| Compound | Space group | Case | Method | Remark | Result |
|---|---|---|---|---|---|
| K2Mg2Al2(OH)F11 | P212121 | - | r²SCAN | - | volume 13.3 Å³/atom |
| CsK4CuSb2 | R-3m | - | r²SCAN+rVV10 | - | electron density of states mass 0.23 m_e; effective density of conduction states at 300 K 2.8e+18 per cm³; distance to the next conduction band 0.89 eV; hole mass 1.2 m_e; hole density of states mass 3.1 m_e; effective density of valence states at 300 K 1.4e+20 per cm³ |
| ThCoGe | Cmcm, No. 63 | - | r²SCAN | - | interband ε2 (3 eV) 15; interband ε2 (5 eV) 8.8 |
| Zn₂P₂S₆ | C2/m, No. 12 | Br_{S}, 8j site at (0.25, 0.33, 0.25) | r²SCAN+rVV10 with HSE06 band edges | further charges may be stable | emission width at 300 K (hole capture at charge -1) 0.46 eV |